With r²SCAN shifted to the HSE06 gap, we obtain for EuH6IrTl [No. 216] a zero-frequency electronic refractive index of 2.24, an optical dielectric constant of 5.04, a real refractive index (589 nm) of 2.58, an optical absorption edge at 1 μm⁻¹ (direct transitions only) of 2.13 eV, a computed energy difference ΔE (absorption onset minus band gap) of 0.04 eV and an optical absorption edge at 10 μm⁻¹ (direct transitions only) of 3.30 eV.

Calculations on Br8Cs3Li2Pu [No. 164] with r²SCAN+U yield a magnetic moment of 0.36 μB/atom.